Simulation summary

Q: What does r2SCAN meta-GGA give for PrYbS3 [Cmcm]?
A: The DOS at the Fermi level (SOC included) is 0.23 per eV per atom.

Q: What does HSE06 hybrid DFT give for CoMnP2 [Pmc2_1, #26]?
A: The calculated band gap is 0.0 eV.